[r2SCAN+rVV10 shifted to the HSE06 gap] C14H12Br2N8O4Pd (P-1): 589 nm refractive index for polarization 47° off the c-axis = 1.71, refractive index for 589 nm light polarised at an angle of 43° to the a-axis = 2.03, 589 nm refractive index for polarization 46° off the c-axis = 2.05
[r2SCAN meta-GGA] CuHfRhZr (Amm2, orthorhombic): volume = 17.6 Å^3/atom
[r2SCAN+U] Co₃O₁₃P₃Sr (P2₁/m, monoclinic): magnetization M = 0.00 μ_B/atom
[r2SCAN meta-GGA] BaGa₂O₆Te (C2/c, monoclinic): K/G = 1.78, longitudinal sound velocity = 4.41 km s⁻¹, v_t = 2.50 km s⁻¹, average sound velocity = 2.78 km s⁻¹, θ_D = 331 K, κ_L,min = 0.84 W m⁻¹ K⁻¹